Q: What does DFT (LDA) give for AlZnLu [Imma]?
A: The volume of the unit cell (12 atoms) is 209.9 Å³.

Task: estimate the AM05 result for NiPd<sub>2</sub>PtGe<sub>4</sub> [Pm].
Answer: volume of the conventional unit cell 122.8 Å³ and number of atoms in the cell 8

Task: estimate the DFT-PBEsol result for ZnTi<sub>3</sub> [I4/mmm].
Answer: unit cell volume (8 atoms) 124.3 Å³

Task: estimate the DFT-r2SCAN result for RuCoGeSi [P4mm].
Answer: conventional cell volume 51.28 Å³ and number of formula units Z 1

Q: What does DFT-r2SCAN give for Sn<sub>2</sub>Pd<sub>13</sub> [P-1]?
A: The unit cell volume is 231.9 Å³, the number of atoms in the cell is 15 and the volume per atom is 15.46 Å³.

Task: estimate the optB88-vdW result for C15 Al<sub>2</sub>Ca.
Answer: unit cell volume 514.4 Å³ and number of formula units Z 8

Task: estimate the r2SCANh result for Zr<sub>7</sub>Bi<sub>16</sub>GeO<sub>40</sub> [Cm].
Answer: cell volume V 1690 Å³, number of formula units Z 2 and volume per atom 13.20 Å³

Task: estimate the MACE-MPA-0 (machine-learned potential) result for Mg3CdCu8 [P-4m2].
Answer: volume of the unit cell 175.6 Å³ and number of formula units Z 1

Q: What does vdW-DF-C09 give for Ga<sub>2</sub>SiTe [I-42d]?
A: The cell volume V (16 atoms) is 420.0 Å³.

Q: What does GFN1-xTB (tight binding) give for SnGe<sub>9</sub> [Imm2]?
A: The unit-cell volume is 499.7 Å³ and the number of formula units Z is 2.

Task: estimate the DFT-r2SCAN result for orthorhombic perovskite LuNdO<sub>3</sub>.
Answer: volume of the conventional unit cell 286.2 Å³ and number of atoms in the cell 20

Q: What does DFT-r2SCAN give for Sr2UN3Br [P21/c]?
A: The unit-cell volume is 557.8 Å³ and the number of formula units Z is 4.

Q: What does r2SCAN+rVV10 give for HgGa2Si6Se2 [P-3m1]?
A: The conventional cell volume (Z = 1) is 253.2 Å³.

Q: What does DFT-r2SCAN give for Sc<sub>6</sub>Si<sub>2</sub>SbSe<sub>3</sub> [C2/m]?
A: The unit cell volume (Z = 2) is 515.5 Å³ and the volume per atom is 21.48 Å³.

Q: What does DFT (LDA) give for InLaY<sub>2</sub>O [P4/mmm]?
A: The unit cell volume (Z = 1) is 109.4 Å³.

Q: What does DFT-r2SCAN give for VSe [Cmcm]?
A: The cell volume is 147.6 Å³, the number of atoms in the cell is 8 and the volume per atom is 18.45 Å³.

Task: estimate the r2SCAN+rVV10 result for PdBrCl [P-1].
Answer: unit-cell volume (Z = 2) 149.6 Å³

Q: What does r2SCAN+SOC give for BiZnP [I2<sub>1</sub>2<sub>1</sub>2<sub>1</sub>]?
A: The cell volume is 285.8 Å³ and the number of atoms in the cell is 12.

Q: What does PET-MAD-S 1.6 (machine-learned potential) give for In4GaP3Sb2 [R3m]?
A: The unit cell volume (hexagonal axes) is 843.5 Å³, the number of formula units Z is 3 and the volume per atom is 28.12 Å³.

Task: estimate the DFT-r2SCAN result for W<sub>2</sub>LaCsO<sub>8</sub> [C2/c].
Answer: volume of the conventional unit cell 709.4 Å³ and number of formula units Z 4

Q: What does DFT-r2SCAN give for SmPO<sub>4</sub> [P6<sub>4</sub>22]?
A: The unit cell volume (18 atoms) is 269.8 Å³.

Q: What does SevenNet-l3i5 (machine-learned potential) give for Sn<sub>2</sub>RbCsO<sub>3</sub> [R-3m]?
A: The volume of the unit cell (hexagonal axes, Z = 3) is 549.7 Å³ and the volume per atom is 26.18 Å³.

Task: estimate the r2SCAN+U result for V<sub>3</sub>Cr<sub>5</sub>O<sub>16</sub> [P1].
Answer: conventional cell volume 234.5 Å³, number of atoms in the cell 24 and volume per atom 9.770 Å³

Q: What does DFT-r2SCAN give for VTaB<sub>2</sub> [Pm]?
A: The volume of the conventional unit cell is 40.78 Å³, the number of formula units Z is 1 and the volume per atom is 10.19 Å³.

Task: estimate the GFN1-xTB (tight binding) result for InGaP2 [Pmmn].
Answer: cell volume (8 atoms) 152.1 Å³ and volume per atom 19.02 Å³

Q: What does r2SCAN+rVV10 give for In<sub>2</sub>PdSiSe<sub>6</sub> [P-1]?
A: The cell volume V (20 atoms) is 502.2 Å³.

Task: estimate the DFT-PBEsol result for NbTiS<sub>4</sub> [C2/m].
Answer: cell volume (24 atoms) 501.4 Å³

Task: estimate the DFT-PBEsol result for Co3RuSi8 [Pm-3m].
Answer: conventional cell volume 158.0 Å³, number of formula units Z 1 and volume per atom 13.16 Å³

Q: What does TM give for PtPd<sub>3</sub>S<sub>4</sub> [Fmmm]?
A: The volume of the unit cell (Z = 4) is 591.6 Å³.

Task: estimate the DFT-r2SCAN result for CoSrO<sub>2</sub> [Cmcm].
Answer: cell volume V 219.8 Å³ and number of atoms in the cell 16

Q: What does DFT-r2SCAN give for GaPt<sub>5</sub>P [P4/mmm]?
A: The conventional cell volume is 105.5 Å³ and the number of atoms in the cell is 7.

Task: estimate the DFT-r2SCAN result for PbAg<sub>2</sub>KTe<sub>4</sub> [I4mm].
Answer: unit cell volume 483.0 Å³, number of atoms in the cell 16 and volume per atom 30.19 Å³